DFT results

Compound & Symmetry & Method & Result \\
\hline
ordered ZnSe$_{0.2}$Te$_{0.8}$ & I$\bar{4}$ & PET-OMAD-S (machine-learned potential) & volume of the unit cell 535.8 Å³; number of atoms in the cell 20; volume per atom 26.79 Å³ \\
B2 AlIr & Pm$\bar{3}$m & PBE & volume of the unit cell 27.44 Å³; number of atoms in the cell 2 \\
alpha-Bi$_2$Rh & - & MACE-MPA-0 (machine-learned potential) & volume of the unit cell (12 atoms) 304.4 Å³ \\
PtNiNb$_5$Ti & Pmm2 & PBEsol & volume of the unit cell (Z = 1) 129.5 Å³; volume per atom 16.19 Å³ \\